dhcp Pd (No. 194) by LDA => volume of the unit cell 56.51 Å³, number of atoms in the cell 4, volume per atom 14.13 Å³
L12 PbPd$_{3}$ by r²SCANh => unit cell volume 66.96 Å³, number of formula units Z 1
Au$_{4}$Pb (No. 87) by r2SCAN => cell volume (Z = 2) 200.8 Å³
S$_{2}$Zr (No. 186) by HSE06+D3 => unit-cell volume (6 atoms) 140.9 Å³, volume per atom 23.49 Å³
C$_{2}$Hf$_{4}$PSb (No. 187) by r²SCAN-L => unit cell volume 129.8 Å³, number of formula units Z 1, volume per atom 16.22 Å³
AlCNbZr (No. 164) by PBEsol => unit cell volume (8 atoms) 125.0 Å³
T2-Al$_{2}$C$_{2}$Mg by r²SCANh => cell volume V (5 atoms) 56.70 Å³
CoPd2Au (R-3m) by r2SCAN => unit cell volume (hexagonal axes, 12 atoms) 177.7 Å³
AgCa$_{2}$LuSe$_{4}$ (No. 65) by r²SCAN+rVV10 => unit cell volume (Z = 2) 390.2 Å³
Li6BiSbO8 (P2) by MACE-MPA-0 (machine-learned potential) => unit cell volume (Z = 1) 164.8 Å³
NVZr$_{3}$ (No. 12) by r2SCAN => unit cell volume 355.7 Å³, number of formula units Z 4
MoO$_{7}$P$_{2}$ (No. 5) by r²SCAN+U => unit cell volume (Z = 2) 241.6 Å³
Co$_{3}$Ta (No. 166) by PBEsol => unit cell volume (hexagonal axes) 415.2 Å³, number of formula units Z 9
LaMoN$_{3}$ (No. 26) by r²SCAN+SOC => volume of the unit cell 133.7 Å³, number of formula units Z 2
S$_{4}$Sn$_{3}$Te$_{4}$Ti (No. 160) by PBEsol => cell volume V (hexagonal axes, Z = 3) 979.7 Å³
As$_{2}$B$_{2}$InN (No. 156) by PET-OMat-S (machine-learned potential) => volume of the conventional unit cell 179.0 Å³, number of formula units Z 2
Al$_{4}$Co$_{2}$IrNi (No. 166) by HISS => unit cell volume (hexagonal axes, 24 atoms) 297.3 Å³
Al$_{2}$O$_{5}$Zr (No. 63) by rigid-ion Morse (force field) => unit-cell volume (32 atoms) 358.9 Å³
RbBaBr3 (Pmmn) by r2SCAN => conventional cell volume 405.2 Å³, number of formula units Z 2
1T-Se$_{2}$Ti (No. 164) by optB88-vdW => unit-cell volume 67.71 Å³, number of formula units Z 1
Eu$_{4}$S$_{3}$Se (No. 221) by PBEsol => unit cell volume (8 atoms) 193.2 Å³
CuHfPd$_{3}$Zn (No. 160) by HSE06 => unit cell volume (hexagonal axes) 283.5 Å³, number of formula units Z 3
AgCuLi (No. 44) by HSE06 => volume of the conventional unit cell (Z = 2) 88.41 Å³
AsTi (No. 225) by LDA => volume of the unit cell 131.5 Å³, number of formula units Z 4